DFT results

When In3AlP4 [#156] is calculated with PBE, the hole mass (harmonic mean over directions) is 0.208 m_e.
When AlB2N2P [#119] (+2.4% biaxial strain in the (001) plane) is calculated with WC, the hole mass (harmonic mean over directions) is 0.405 m_e.
When strontium dihydride [#225] is calculated with r²SCAN, the hole mass (harmonic mean over directions) is 0.382 m_e.
We ran LDA on RbVCrO6 [Imma] (at 2 GPa) and found that its hole mass (harmonic mean over directions) is 0.878 m_e.
We ran PBE on PbZnS2 [#115] (remark: doubtful) and found that its hole mass (harmonic mean over directions) is 0.629 m_e.
When a two-dimensional crystal of indium oxide bromide [#59] (2 layers) is calculated with PBE+D3(BJ) (remark: doubtful), the hole mass (harmonic mean over directions) is 1.333 m_e.
When cubic BAs [F-43m] (at 12 GPa) is calculated with PBE+D3(BJ), the hole mass (harmonic mean over directions) is 0.234 m_e.
We ran PBEsol on B3 zinc monoxide (-1% biaxial strain in the (001) plane) and found that its hole mass (harmonic mean over directions) is 0.341 m_e, its shear modulus (Hill average) is 38.10 GPa, its Young's modulus (Hill average) is 105.4 GPa, its energy relative to the unstrained cell is 0.951 meV/atom and its mean in-plane stress, positive in tension is -0.949 GPa. Measurements on unstrained ZnO (hexagonal, P63mc) find a Young's modulus of 122 GPa (293 K, polycrystal average from single-crystal data). Measurements on unstrained ZnO (wurtzite, P63mc) find a hole mass of 0.59 m_e and a shear modulus of 43 GPa (single crystal, average computed from measured stiffnesses).